DFT results

KScO2 [R-3m, #166], C incorporated on the O sublattice (C_O), in the growth limit that most favours this defect by r2SCAN with HSE06 band edges (remark: further charges may be stable) → midgap formation energy 4.50 eV
SrGeO3 [P-1, #2], interstitial Ge (Ge_i), in the growth limit that most favours this defect by r2SCAN with HSE06 band edges (remark: further charges may be stable) → midgap formation energy 1.85 eV
YPtSb [F-43m, #216], Se incorporated on the Sb sublattice (Se_Sb), in the growth limit that most favours this defect by r2SCAN with HSE06 band edges (remark: further charges may be stable) → midgap formation energy 1.65 eV
Li2CaGeO4 [I-42m, #121], Ca antisite on the Li site (Ca_Li), in the growth limit that most favours this defect by r2SCAN with HSE06 band edges → midgap formation energy 1.17 eV